Simulation summary

Q: What does DFT (r2SCAN) give for hexagonal Cr$_5$Sc$_{12}$C$_{15}$ (No. 189)?
A: The energy above hull is 102 meV/atom, the cohesive energy is 6.06 eV/atom, the states at Fermi level is 0.26 per eV per atom, the unenhanced Sommerfeld coefficient is 19.2 mJ/(mol K²) and the density is 3.94 g/cm³.

Task: estimate the DFT (r2SCAN) result for monoclinic Ga$_3$Ir$_2$Ca$_2$ (No. 12).
Answer: energy above hull 12 meV/atom, cohesive energy 4.52 eV/atom, states at Fermi level 0.39 per eV per atom, unenhanced Sommerfeld coefficient 6.51 mJ/(mol K²), density 8.18 g/cm³ and formation energy with spin-orbit coupling -0.663 eV/atom